Calculated properties

Within MACE-MPA-0+D3(BJ) (machine-learned potential), CaPbCdO₂ICl (Cm) is found to have a volume of the unit cell of 322.7 Å³, a number of atoms in the cell of 14 and a volume per atom of 23.05 Å³.

Ba₂PTaS₆ (R3̄) was studied in GGA-PBE, where its volume of the unit cell (hexagonal axes, Z = 3) equals 694.3 Å³.

Within r²SCAN, GdAg6In (Fm-3m) is found to have a volume of the unit cell of 621.4 Å³ and a number of atoms in the cell of 32.

MgBe₂Te₃ (Cc) was studied in r2SCAN+rVV10, where its volume of the unit cell (24 atoms) equals 617.3 Å³.

Tl₂PaI₂Cl₄ (C2/m) was studied in r2SCAN+rVV10, where its volume of the unit cell (18 atoms) equals 651.4 Å³.

Within r²SCAN, Rh₃InC (Pm3̄m) is found to have a volume of the unit cell (5 atoms) of 68.05 Å³ and a volume per atom of 13.61 Å³.

Sr2LiAl7 (P-4m2) was studied in OFR2, where its volume of the unit cell (Z = 1) equals 220.3 Å³ and its volume per atom equals 22.03 Å³.

Fe₄Ni₅ (I4/mmm) was studied in GGA-PBEsol, where its volume of the unit cell (18 atoms) equals 194.3 Å³ and its volume per atom equals 10.79 Å³.